DFT results

According to DFT-PBEsol, orthorhombic iridium monosilicide has a net magnetic moment of 0.00 μB per formula unit.
At the DFT-r2SCAN level, LiMgNi2H6 (P4/mmm) shows a magnetic moment of 0.00 μB per formula unit.
At the r²SCAN+rVV10 level, BaCdCl4 (I41/a) shows a net magnetisation per formula unit of 0.00 Bohr magnetons.
According to r²SCAN+rVV10, Sc5Ag2Sb (I4/mcm) has a magnetic moment per formula unit of 0.00 μB.
At the DFT-r2SCAN level, VAuAl (Cmcm) (remark: another spin order may be lower) shows a magnetic moment of 2.59 μB/formula unit.
According to DFT-PBE, Zr3Bi (I-4) has a net magnetic moment of 0.00 μB per formula unit.
According to DFT-r2SCAN, Cs2PbTe2 (P21/c) has a magnetic moment per formula unit of 0.00 μB.
At the DFT-r2SCAN level, Eu3BiO7 (P-1) shows a net magnetic moment of 18.00 μB/formula unit.
At the r²SCAN+rVV10 level, HfBi2 (Pnnm) shows a net magnetisation per formula unit of 0.00 Bohr magnetons.
According to SCAN+rVV10, L21 MnPd2In has a magnetic moment of 4.37 μB per formula unit.
At the r²SCAN+U level, CdNiTeO6 (R3) shows a net moment per formula unit of 0.00 μB.
At the r²SCAN+rVV10 level, Ag8Ge (Cmcm) shows a magnetic moment per formula unit of 0.00 μB.
According to DFT (LDA), IrCo2 (P-3m1) (remark: not the ground state) has a total magnetic moment of 2.78 μB per formula unit.
At the DFT-HSE06 level, MgVO2 (C2/m) shows a magnetic moment of 0.00 μB per formula unit.
According to DFT-r2SCAN, Fe3Se4 (triiron tetraselenide) (Pmm2) has a total spin moment per formula unit of 0.00 μB.
At the r²SCAN+rVV10 level, Na8PdBi7Sb2 (P4/mmm) shows a magnetic moment per formula unit of 0.00 μB.
At the DFT-r2SCAN level, Li2NiH7 (Fm-3m) shows a total spin moment of 0.00 μB/formula unit.
According to r²SCAN+U, SrAcMnFeO6 (P63/mmc) has a magnetic moment of 0.00 μB/formula unit.
According to BEEF-vdW, BaSrCo4O6 (C2/m) (remark: another spin order may be lower) has a total spin moment per formula unit of 6.18 μB.
According to r²SCAN+rVV10, Zr2Pd (Fd-3m) has a magnetic moment of 0.00 μB per formula unit.
At the DFT-r2SCAN level, SnSiSe4 (I-4) shows a magnetic moment of 0.00 μB per formula unit.
According to r²SCAN+rVV10, WOs3 (P63/mmc) has a total spin moment per formula unit of 0.00 μB.
According to r²SCAN+rVV10, CaLaRu4Si4 (P4/mmm) has a net moment per formula unit of 0.00 μB.
At the DFT-r2SCAN level, CuAu2Sn3Sb3 (R3m) shows a net magnetic moment of 0.00 μB per formula unit.
According to r²SCAN+U, CuCoScF7 (P-1) has a magnetic moment of 2.0 μB/formula unit.
At the DFT-r2SCAN level, KCaCl3 (potassium calcium chloride) (Cmcm) shows a magnetic moment per formula unit of 0.00 μB.
At the DFT-r2SCAN level, LiBa3RhO6 (C2/c) shows a total magnetic moment of 2.00 μB per formula unit.
According to r²SCAN+rVV10, TiZrVTe6 (Cm) (remark: another spin order may be lower) has a magnetic moment of 1.81 μB per formula unit.
According to DFT-r2SCAN, Au2IrO3 (Pm) (remark: the magnetic order is undecided) has a magnetic moment per formula unit of 0.07 μB.
At the DFT-r2SCAN level, Sr3Mg2Cu2P4 (P-3m1) shows a magnetic moment of 0.00 μB/formula unit.
According to DFT-r2SCAN, Rh2NiGa (Fm-3m) has a total magnetic moment of 2.07 μB/formula unit.
According to r²SCAN+U, Fe2O(SO4)2 (C2/m) has a total magnetic moment of 0.00 μB/formula unit.